DFT results

We ran PBEsol on KLa2CuSeS3 (Cmcm) (element: K) and found that its lowest frequency of the zone-centre optic modes and the cell-doubling phonons, calculated with PBEsol is 22 cm^-1.

We ran PBEsol on CsNaThTe3 (Cmcm) (element: Cs) and found that its lowest frequency of the zone-centre optic modes and the cell-doubling phonons, calculated with PBEsol is 14 cm^-1.